Calculated properties

O11Sr6Ta2 in P1 / r²SCAN (remark: signs depend on the cell's orientation) / ionic part of the EO coefficient r22: -0.53 pm/V / ionic part of the EO coefficient r21: -0.39 pm/V / ionic part of the EO coefficient r62: -0.31 pm/V / ionic part of the EO coefficient r61: -0.21 pm/V / ionic part of the EO coefficient r32: 0.11 pm/V / ionic part of the EO coefficient r23: -0.26 pm/V
Cs2O3Te in P321 / r2SCAN and r2SCAN+rVV10 (remark: signs depend on the cell's orientation) / ionic part of the EO coefficient r11: -1.66 pm/V / ionic part of the EO coefficient r41: -1.06 pm/V
CdGe2MgP4 in I-4 / r²SCAN (remark: signs depend on the cell's orientation) / ionic part of the EO coefficient r63: 0.41 pm/V / ionic part of the EO coefficient r41: 0.31 pm/V / ionic part of the EO coefficient r13: 0.01 pm/V / ionic part of the EO coefficient r51: 0.01 pm/V
BaHgS2 in Pmc21 / r2SCAN and r2SCAN+rVV10 (remark: signs depend on the cell's orientation) / ionic part of the EO coefficient r51: 4.19 pm/V / ionic part of the EO coefficient r13: 3.69 pm/V / ionic part of the EO coefficient r23: -0.01 pm/V / ionic part of the EO coefficient r33: -1.43 pm/V / ionic part of the EO coefficient r42: -0.67 pm/V
Al4As4CdS in R3m / r²SCAN (remark: signs depend on the cell's orientation) / ionic part of the EO coefficient r33: -0.57 pm/V / ionic part of the EO coefficient r22: 0.34 pm/V / ionic part of the EO coefficient r51: 0.06 pm/V / ionic part of the EO coefficient r13: 0.20 pm/V
AgAlSe4Zn2 in I-42m / r²SCAN (remark: signs depend on the cell's orientation) / ionic part of the EO coefficient r41: 0.63 pm/V / ionic part of the EO coefficient r63: 0.44 pm/V
B2O3-II / r²SCAN (remark: signs depend on the cell's orientation) / ionic part of the EO coefficient r13: 0.09 pm/V / ionic part of the EO coefficient r33: 0.08 pm/V / ionic part of the EO coefficient r51: 0.00 pm/V / ionic part of the EO coefficient r23: -0.11 pm/V / ionic part of the EO coefficient r42: -0.11 pm/V
hexagonal GaO3Y in P63cm / r²SCAN (remark: signs depend on the cell's orientation) / ionic part of the EO coefficient r33: -0.41 pm/V / ionic part of the EO coefficient r51: 0.25 pm/V / ionic part of the EO coefficient r13: 0.11 pm/V
Ag3PS4 in Pmn21 / r²SCAN (remark: signs depend on the cell's orientation) / ionic part of the EO coefficient r33: 2.32 pm/V / ionic part of the EO coefficient r13: -2.27 pm/V / ionic part of the EO coefficient r51: -1.46 pm/V / ionic part of the EO coefficient r23: -0.98 pm/V / ionic part of the EO coefficient r42: -0.66 pm/V
CdMgS2 in P3m1 / r²SCAN (remark: signs depend on the cell's orientation) / ionic part of the EO coefficient r22: 0.79 pm/V / ionic part of the EO coefficient r13: -0.33 pm/V / ionic part of the EO coefficient r33: -0.30 pm/V / ionic part of the EO coefficient r51: -0.23 pm/V
CdSeTeZn in Cc / r2SCAN and r2SCAN+rVV10 (remark: signs depend on the cell's orientation) / ionic part of the EO coefficient r23: -0.56 pm/V / ionic part of the EO coefficient r13: 0.56 pm/V / ionic part of the EO coefficient r42: -0.41 pm/V / ionic part of the EO coefficient r51: 0.40 pm/V / ionic part of the EO coefficient r11: -0.11 pm/V / ionic part of the EO coefficient r31: 0.03 pm/V
KLiO4S in P63 / r²SCAN (remark: signs depend on the cell's orientation) / ionic part of the EO coefficient r33: -0.76 pm/V / ionic part of the EO coefficient r51: 0.21 pm/V / ionic part of the EO coefficient r13: 0.15 pm/V / ionic part of the EO coefficient r41: -0.12 pm/V